Simulation summary

r²SCAN+rVV10 run on monoclinic C4H12N14O2 (P2_1/c) finished: formation energy from the elements = -0.13 eV per atom
r²SCAN run on orthorhombic Ga1 Mn2 Se8 V2 (Imm2) finished: saturation magnetization = 0.45 T, degree of spin polarisation at the Fermi energy = 99 %